Calculated properties

Formula	Space group	Case	Functional	Volume [Å3/atom]
orthorhombic TiFe2Co2Au	Imm2	+2% biaxial strain in the (001) plane	CHGNet 0.3.0 (machine-learned potential)	13.1
monoclinic TlIn4S5Br	P21/m	-	r²SCAN	25.0
monoclinic potassium germanium bromide	P21/m	-	r2SCAN+rVV10	32.0
ZnGe0.75Sn0.25As2	I-42d	statistically disordered mixed crystal	r2SCAN+rVV10	22.9
tetragonal Sc4NiIr3	I4/mmm	-	r²SCAN	16.4
orthorhombic Sr2Pd5Au5	Pmmm	-	r²SCAN	19.9
orthorhombic Zr5Pd4CuSn5	Imm2	-	r²SCAN	21.1
tetragonal RaPtCm2O5	P4/mbm	-	r²SCAN	15.2
RaPa2S6	P-31m	-	r2SCAN+rVV10	31.0
trigonal NaLi2YSb2	P-3m1	-	SCAN	22.7
orthorhombic GaTaBr8	Cmcm	-	r²SCAN	35.0
Ti8ON7	Fm-3m	-	r²SCAN	9.5